First-principles data

InSbO4 (indium antimonate) (P2_1/c), Va_In
functional: r2SCAN with HSE06 band edges
ZPL (h⁺ capture at q = -1): 1.43 eV
reorganization energy for hole capture by the q = -1 defect: 0.74 eV
average phonon energy for hole capture in charge state -1: 17 meV
HR factor S, lower limit (h⁺ capture, charge state -1): 44.3
crossing-point barrier for nonradiative multiphonon hole capture by the center in charge state -1: 0.16 eV
vertical emission energy for radiative hole capture by the -1 state: 0.69 eV

scandium gold carbide (Sc2Au2C) (R-3m)
functional: PET-OMat-S (machine-learned potential)
G_Hill: 40.91 GPa
isotropic Young's modulus in the Voigt–Reuss–Hill (VRH) scheme: 108.1 GPa
elastic tensor component C11: 143.2 GPa
elastic tensor component C12: 68.00 GPa
elastic tensor component C13: 74.82 GPa
elastic tensor component C33: 200.4 GPa

cesium vanadium chloride (CsVCl6) (C2/m), (010) surface plane, 13.8 Å slab
functional: WC
surface electron affinity (EA): 6.05 eV

Co-Ni-Ag compound CoNi3Ag4 (R3m)
functional: r²SCAN
density of electronic states g(E) within roughly 0.2 eV on either side of the Fermi level: 0.668 states/eV per atom
DOS spin polarization near EF: -58.03 %
largest atomic spin magnetic moment: 2.049 μ_B

GePd4Sc2Si (Amm2)
functional: r²SCAN
imaginary part of the interband dielectric function at 3 eV: 13
imaginary part of the interband dielectric function at 5 eV: 7.7

francium yttrium copper sulfide (FrY2CuS4) (Cmcm)
functional: r²SCAN
energy above hull (E_hull): 0.0 meV per atom
ρ_calc: 4.97 g cm⁻³
SOC-corrected formation energy: -1.867 eV/atom

barium zinc phosphide (BaZnP) (C2/m)
functional: r2SCAN+rVV10
L* value: 65
color coordinate a*: -1
CIELAB b*: -3
chroma (C*ab): 3

W2Pt4Ni3 (C2/m), -1.2% uniaxial strain along [100]
functional: PET-OMat-S (machine-learned potential)
E(ε) − E(0): 1.450 meV per atom
axial stress under uniaxial loading (tensile positive): -2.791 GPa

W-Pt-Cu compound WPt2Cu (P4/mmm)
functional: r²SCAN
reflectance dip wavelength: 560 nm
R at the reflectance dip: 55 %

BaGa2HfCl8 (P2/m)
functional: r2SCAN+rVV10
calculated Eg (direct): 2.94 eV
bandgap calculated with spin–orbit coupling (SOC): 2.76 eV

Cu2SiTe3 (Cmc2_1)
functional: PBEsol
bulk elastic modulus: 61 GPa

SrZrF6 (R-3m)
functional: r²SCAN
main component Vzz of the EFG tensor at Sr: 7.53 ×10²¹ V/m²
EFG asymmetry parameter η at the Sr site: 0.00
absolute value of eQV_zz/h at the strontium nucleus: 55.5 MHz
highest Sr NQR frequency: 9.25 MHz
main component Vzz of the EFG tensor at Zr: -7.02 ×10²¹ V/m²
EFG asymmetry parameter η at the Zr site: 0.00